Q: What does r²SCAN give for Rh2La2H5 (Imma)?
A: The field gradient Vzz (La) is -0.51 ×10²¹ V/m², the field gradient's asymmetry (La) is 0.53, the quadrupole coupling size (La) is 2.53 MHz and the highest NQR line (La) is 0.527 MHz.

Q: What does r²SCAN give for Sc3PdAl3Sn2 (P-62m)?
A: The field gradient Vzz (Sn) is -11.3 ×10²¹ V/m² and the field gradient's asymmetry (Sn) is 0.00.

Task: estimate the r²SCAN result for NbV2As3 (Pmc21).
Answer: field gradient Vzz (Nb) -2.92 ×10²¹ V/m², field gradient's asymmetry (Nb) 0.88, quadrupole coupling size (Nb) 22.6 MHz and highest NQR line (Nb) 3.52 MHz

Q: What does r²SCAN give for Al3Cu2Mn (P4/mmm)?
A: The field gradient Vzz (Mn) is 4.59 ×10²¹ V/m², the field gradient's asymmetry (Mn) is 0.00, the quadrupole coupling size (Mn) is 36.6 MHz, the highest NQR line (Mn) is 11.0 MHz, the field gradient Vzz (Cu) is 0.92 ×10²¹ V/m² and the field gradient's asymmetry (Cu) is 0.00.

Q: What does r2SCAN+U+rVV10 give for Co2CuCl6 (C2/c)?
A: The field gradient Vzz (Cu) is -14.5 ×10²¹ V/m², the field gradient's asymmetry (Cu) is 0.06, the quadrupole coupling size (Cu) is 77.1 MHz, the highest NQR line (Cu) is 38.6 MHz, the field gradient Vzz (Co) is 2.55 ×10²¹ V/m² and the field gradient's asymmetry (Co) is 0.21.

Q: What does r²SCAN give for CoMn2 (Cmcm)?
A: The field gradient Vzz (Co) is -1.32 ×10²¹ V/m², the field gradient's asymmetry (Co) is 0.96, the quadrupole coupling size (Co) is 13.4 MHz and the highest NQR line (Co) is 2.59 MHz.

Q: What does r²SCAN give for chalcopyrite GaInP2?
A: The field gradient Vzz (In) is 1.97 ×10²¹ V/m², the field gradient's asymmetry (In) is 0.00, the quadrupole coupling size (In) is 36.7 MHz, the highest NQR line (In) is 6.12 MHz, the field gradient Vzz (Ga) is -0.65 ×10²¹ V/m² and the field gradient's asymmetry (Ga) is 0.00.

Q: What does r2SCAN+rVV10 give for EuCsBrCl2 (P4/mbm)?
A: The field gradient Vzz (Cs) is 5.28 ×10²¹ V/m², the field gradient's asymmetry (Cs) is 0.62, the quadrupole coupling size (Cs) is 0.438 MHz, the highest NQR line (Cs) is 0.090 MHz, the field gradient Vzz (Eu) is 7.10 ×10²¹ V/m² and the field gradient's asymmetry (Eu) is 0.00.

Q: What does r2SCAN+rVV10 give for TiGeSe3 (Pnma)?
A: The field gradient Vzz (Ti) is -1.65 ×10²¹ V/m², the field gradient's asymmetry (Ti) is 0.51, the quadrupole coupling size (Ti) is 9.87 MHz, the highest NQR line (Ti) is 2.06 MHz, the field gradient Vzz (Ge) is -5.10 ×10²¹ V/m² and the field gradient's asymmetry (Ge) is 0.46.

Q: What does r²SCAN give for Zn5Ag2Ba (Immm)?
A: The field gradient Vzz (Ba) is -6.83 ×10²¹ V/m², the field gradient's asymmetry (Ba) is 0.71, the quadrupole coupling size (Ba) is 39.0 MHz, the highest NQR line (Ba) is 21.0 MHz, the field gradient Vzz (Ag) is -2.14 ×10²¹ V/m² and the field gradient's asymmetry (Ag) is 0.01.

Q: What does r²SCAN give for Cu2Pt8Pd (C2/m)?
A: The field gradient Vzz (Pd) is 2.27 ×10²¹ V/m², the field gradient's asymmetry (Pd) is 0.44, the quadrupole coupling size (Pd) is 36.2 MHz, the highest NQR line (Pd) is 10.5 MHz, the field gradient Vzz (Cu) is 0.93 ×10²¹ V/m² and the field gradient's asymmetry (Cu) is 0.25.

Task: estimate the r²SCAN result for Zn2GdLaAs2O2 (P4mm).
Answer: field gradient Vzz (La) 6.92 ×10²¹ V/m², field gradient's asymmetry (La) 0.00, quadrupole coupling size (La) 34.5 MHz, highest NQR line (La) 7.38 MHz, field gradient Vzz (Gd) 18.6 ×10²¹ V/m² and field gradient's asymmetry (Gd) 0.00

Task: estimate the r2SCAN+rVV10 result for AgIBr5 (P-1).
Answer: field gradient Vzz (I) -152 ×10²¹ V/m², field gradient's asymmetry (I) 0.02, quadrupole coupling size (I) 2525 MHz and highest NQR line (I) 757 MHz

Q: What does r²SCAN give for AlRu6Ti5 (Immm)?
A: The field gradient Vzz (Al) is 0.04 ×10²¹ V/m².

Task: estimate the r²SCAN result for Al3RhNb2 (P63/mmc).
Answer: field gradient Vzz (Al) -1.23 ×10²¹ V/m², field gradient's asymmetry (Al) 0.09, quadrupole coupling size (Al) 4.36 MHz and highest NQR line (Al) 1.31 MHz

Task: estimate the r2SCAN+U result for wurtzite manganese(II) oxide (P63mc).
Answer: field gradient Vzz (Mn) -0.61 ×10²¹ V/m², field gradient's asymmetry (Mn) 0.91, quadrupole coupling size (Mn) 4.88 MHz, highest NQR line (Mn) 1.31 MHz, field gradient Vzz (O) -0.27 ×10²¹ V/m² and field gradient's asymmetry (O) 0.12

Q: What does r2SCAN+rVV10 give for Np2LiKSe4 (Cmcm)?
A: The field gradient Vzz (K) is 0.80 ×10²¹ V/m², the field gradient's asymmetry (K) is 0.01, the quadrupole coupling size (K) is 1.17 MHz, the highest NQR line (K) is 0.586 MHz, the field gradient Vzz (Li) is -0.053 ×10²¹ V/m² and the field gradient's asymmetry (Li) is 0.60.

Task: estimate the r2SCAN+rVV10 result for SnAg2SeS2 (Cmc21).
Answer: field gradient Vzz (Ag) 7.36 ×10²¹ V/m², field gradient's asymmetry (Ag) 0.24, field gradient Vzz (Sn) -11.6 ×10²¹ V/m², field gradient's asymmetry (Sn) 0.65, field gradient Vzz (Se) -28.9 ×10²¹ V/m² and field gradient's asymmetry (Se) 0.50

Task: estimate the r²SCAN result for AmLi8O6 (R-3).
Answer: field gradient Vzz (O) -0.78 ×10²¹ V/m², field gradient's asymmetry (O) 0.71, quadrupole coupling size (O) 0.486 MHz and highest NQR line (O) 0.135 MHz

Task: estimate the r²SCAN result for RhSrAtO6 (P312).
Answer: field gradient Vzz (At) 17.3 ×10²¹ V/m², field gradient's asymmetry (At) 0.00, field gradient Vzz (O) -11.8 ×10²¹ V/m², field gradient's asymmetry (O) 0.80, quadrupole coupling size (O) 7.32 MHz and highest NQR line (O) 2.00 MHz

Task: estimate the r²SCAN result for Ca3Fe2Sn7 (Cmmm).
Answer: field gradient Vzz (Fe) 2.53 ×10²¹ V/m² and field gradient's asymmetry (Fe) 0.20

Task: estimate the r²SCAN result for Zn6PdIr (Pmm2).
Answer: field gradient Vzz (Pd) 2.50 ×10²¹ V/m², field gradient's asymmetry (Pd) 0.87, quadrupole coupling size (Pd) 39.9 MHz and highest NQR line (Pd) 10.8 MHz

Q: What does r²SCAN give for Pt3Pd2Rh2 (C2/m)?
A: The field gradient Vzz (Rh) is -0.84 ×10²¹ V/m², the field gradient's asymmetry (Rh) is 0.69, the field gradient's asymmetry (Pd) is 0.99, the quadrupole coupling size (Pd) is 8.69 MHz and the highest NQR line (Pd) is 2.30 MHz.

Q: What does r²SCAN give for Sr2Rh3Cu (R-3m)?
A: The field gradient Vzz (Sr) is -0.86 ×10²¹ V/m², the field gradient's asymmetry (Sr) is 0.00, the quadrupole coupling size (Sr) is 6.38 MHz, the highest NQR line (Sr) is 1.06 MHz, the field gradient Vzz (Rh) is 5.64 ×10²¹ V/m² and the field gradient's asymmetry (Rh) is 0.55.